Crystal & Symmetry & Functional & B$_{R}$ (300 K, PBEsol) [GPa] & lab value \\
\hline
Hf2SnC MAX phase & P63/mmc & PBEsol, Reuss's bound at 300 K & 144.1 & bulk modulus 169 GPa (MAX phase) \\
Zr5HgBi3 & P63/mcm & PBEsol, Reuss's bound at 300 K & 107.1 & - \\
NbIr3 & Pm-3m & PBEsol, Reuss's bound at 300 K & 337 & - \\
CuPS$_{3}$ & C222$_{1}$ & PBEsol, Reuss's bound at 300 K & 37.8 & - \\
TcSiP & C2/m & PBEsol, Reuss's bound at 300 K & 198 & - \\
Ho$_{5}$Ru$_{2}$Cu$_{3}$ & R$\bar{3}$m & PBEsol, Reuss's bound at 300 K & 97.4 & - \\
SrIr$_{3}$B$_{2}$ & P6/mmm & PBEsol, Reuss's bound at 300 K & 228.1 & - \\
Cu$_{2}$HgIn$_{3}$ & Pmma & PBEsol, Reuss's bound at 300 K & 65.7 & - \\
PrB$_{2}$C$_{2}$ & I4/mcm & PBEsol, Reuss's bound at 300 K & 153 & - \\
Cu2B2SeS3 & C2 & PBEsol, Reuss's bound at 300 K & 116 & - \\
TmB2C2 & P4/mbm & PBEsol, Reuss's bound at 300 K & 162 & - \\
Ti$_{3}$Mo$_{2}$Si$_{3}$C & P6$_{3}$/mcm & PBEsol, Reuss's bound at 300 K & 198.1 & - \\
FeSi-type ZrSb & - & PBEsol, Reuss's bound at 300 K & 111 & - \\
Cu$_{6}$P$_{2}$S & I4/mmm & PBEsol, Reuss's bound at 300 K & 115.9 & - \\
Al$_{4}$CO$_{4}$ & Cmc2$_{1}$ & PBEsol, Reuss's bound at 300 K & 123.1 & - \\
Sc$_{2}$Os$_{3}$Al & P6$_{3}$/mmc & PBEsol, Reuss's bound at 300 K & 197 & - \\